Computed values

DFT-r2SCAN predicts that Mg5Rh6Al (Immm) has an average Bader charge of Mg of 1.59 e, an average Bader charge of Rh of -1.64 e and an average Bader charge of Al of 1.88 e.
DFT-r2SCAN gives tetragonal Er$_{11}$Ge$_{4}$In$_{6}$ (I4/mmm, no. 139) an average Bader charge of Er of 1.45 e, an average Bader charge of In of -1.28 e and an average Bader charge of Ge of -2.07 e.
r2SCAN+rVV10 gives Rb3Mg2SnCl9 (P-3m1) an average Bader charge of Rb of 0.89 e, an average Bader charge of Mg of 1.74 e, an average Bader charge of Sn of 1.38 e and an average Bader charge of Cl of -0.84 e.
r2SCAN+rVV10 gives rhombohedral I$_{3}$Y (R$\bar{3}$, no. 148) an average Bader charge of Y of 1.97 e and an average Bader charge of I of -0.66 e.
r2SCAN+rVV10 predicts that Fr2LiTaSe4 (Fddd) has an average Bader charge of Fr of 0.83 e, an average Bader charge of Li of 0.87 e, an average Bader charge of Ta of 1.81 e and an average Bader charge of Se of -1.08 e.
DFT-r2SCAN gives orthorhombic Ca$_{3}$Mg$_{4}$Pd$_{4}$ (Immm, no. 71) an average Bader charge of Ca of 1.36 e, an average Bader charge of Mg of 1.38 e and an average Bader charge of Pd of -2.40 e.
r2SCAN+U predicts that cubic AgLa$_{7}$Mn$_{8}$O$_{24}$ (Pm$\bar{3}$m, no. 221) has an average Bader charge of Ag of 0.69 e, an average Bader charge of La of 2.17 e, an average Bader charge of Mn of 1.86 e and an average Bader charge of O of -1.28 e.
DFT-r2SCAN predicts that orthorhombic Cu$_{5}$La$_{2}$Rh$_{5}$ (Pmmm, no. 47) has an average Bader charge of La of 1.61 e, an average Bader charge of Rh of -0.56 e and an average Bader charge of Cu of -0.08 e.